First-principles data

PBEsol+DMFT predicts that Nb5Mn4Co [P4/mmm] has an electronic specific-heat coefficient γ of 34.03 mJ/(mol K²).
r2SCAN gives RbCON4H [P-1] a C_V at 50 K of 41.6 J/(mol K), a C_V at 100 K of 64.8 J/(mol K), a C_V at 200 K of 84.0 J/(mol K), a C_V at 298 K of 102.4 J/(mol K), a C_V at 600 K of 147.2 J/(mol K) and a C_V at 1000 K of 173.6 J/(mol K).
r2SCAN gives Zr3CrAl3Ge2 [P-62m] an energy above the ground-state hull of 102 meV per atom, a cohesive energy per atom of 4.89 eV/atom, a N(E_F) of 0.60 per eV per atom, a γ_bare of 12.78 mJ/(mol K²) and a D_calc of 5.83 g/cm³.
PBEsol+DMFT gives Zr3Ir2RhIn3 [P-62m] an electronic specific-heat coefficient γ of 16.038 mJ/(mol K²).
r2SCAN gives bcc chromium metal (Cr) a 50 K vibrational entropy of 0.6 J/(mol K), a 100 K vibrational entropy of 4.5 J/(mol K), a 200 K vibrational entropy of 15.2 J/(mol K), a 298 K vibrational entropy of 23.7 J/(mol K), a 600 K vibrational entropy of 40.1 J/(mol K) and a 1000 K vibrational entropy of 52.6 J/(mol K). When it is measured, the standard entropy is 24 J/(mol K) (298 K).
r2SCAN predicts that Rb2SnSi3O9 [P63/m] has a 50 K vibrational entropy of 30 J/(mol K), a 100 K vibrational entropy of 90 J/(mol K), a 200 K vibrational entropy of 202 J/(mol K), a 298 K vibrational entropy of 296 J/(mol K), a 600 K vibrational entropy of 502 J/(mol K) and a 1000 K vibrational entropy of 678 J/(mol K).
r2SCAN+rVV10 gives AgIn3As2Se2 [P-4m2] a 50 K vibrational entropy of 64.8 J/(mol K), a 100 K vibrational entropy of 142.4 J/(mol K), a 200 K vibrational entropy of 256.8 J/(mol K), a 298 K vibrational entropy of 332.0 J/(mol K), a 600 K vibrational entropy of 468.0 J/(mol K) and a 1000 K vibrational entropy of 568.8 J/(mol K).
r2SCAN predicts that LaRu2PN [Cmcm] has an energy above the ground-state hull of 188 meV per atom, a cohesive energy per atom of 5.83 eV/atom, a N(E_F) of 0.59 per eV per atom, a γ_bare of 6.95 mJ/(mol K²) and a D_calc of 8.43 g/cm³.